Li2Ga2S2TeSe (C2); HSE06 (remark: doubtful: it includes the strain energy of another functional's geometry); energy of mixing from LiGaSTe and LiGaSSe in the I212121 structure: 3.355 meV/atom